Simulation summary

- Cs2RbGaF6 (cesium rubidium gallium fluoride) [Fm-3m], (110)-oriented surface, 6.5-Å-thick slab: HSE computed band gap Eg 6.77 eV
- BaLaCu2O4 (barium lanthanum copper oxide) [Pmma]: HSE computed band gap Eg 3.03 eV
- Ni3O4 (nickel oxide) [Fd-3m]: r2SCAN+U computed band gap Eg 0.00 eV
- LiMnPd14S16 [C2]: HSE computed band gap Eg 0.64 eV
- LiNaGe4O9 [Pca21]: HSE computed band gap Eg 4.80 eV
- RbCoCrF6 (rubidium cobalt chromium fluoride) [C2/m]: HSE computed band gap Eg 3.74 eV
- CsGeTaS5 [P-1]: r²SCAN computed band gap Eg 1.37 eV [expt.: CsGeTaS5 (triclinic): band gap 1.99 eV]
- BiAs3Se6 [P21/m]: evGW0@r2SCAN computed band gap Eg 0.96 eV
- In2LiAsSe2 [I-4m2]: r2SCAN+rVV10 computed band gap Eg 1.05 eV
- CsCuThSe3 (cesium copper thorium selenide) [Cmcm]: HSE computed band gap Eg 2.62 eV
- Cu2SrGe2O7 [Pnma]: r2SCAN+U computed band gap Eg 2.46 eV
- NbPt3 [P21/m], -2.4% biaxial strain in the (010) plane: r²SCAN computed band gap Eg 0.00 eV